DFT results

| Compound | Symmetry | Method | Magnetization [T] | Spin polarization at EF [%] |
|---|---|---|---|---|
| Fe₂NiPt₉ | #123 | r²SCAN | 0.72 | -12 |